First-principles data

| Compound | Symmetry | Functional | Energy at which direct absorption first reaches 1 per micrometre [eV] | Calculated absorption edge offset above Eg [eV] | Energy at which direct absorption first reaches 10 per micrometre [eV] | Linear absorption coefficient (direct transitions, 589 nm) [per μm] | η_max of an ideal 0.5 μm thick solar cell (direct transitions only) [%] |
|---|---|---|---|---|---|---|---|
| CsGdZnO3 | #63 | r2SCAN shifted to the HSE06 gap | 4.59 | 0.21 | 5.75 | 0.00 | 0.0 |